Simulation summary

With DFT-r2SCAN, we obtain for rhombohedral LaGaO3 (R-3c) a unit cell volume (hexagonal axes, 30 atoms) of 354.9 Å³. Calculations on NaCu2 (Fd-3m, no. 227) with PET-MAD-S 1.6 (machine-learned potential) yield a unit cell volume of 364.4 Å³ and a number of atoms in the cell of 24. With DFT-PBEsol, we obtain for SiGe5C6 (P31m, no. 157) a conventional cell volume (12 atoms) of 143.8 Å³. Calculations on InTe (C2/m) with DFT (LDA) yield a volume of the conventional unit cell (Z = 4) of 240.8 Å³.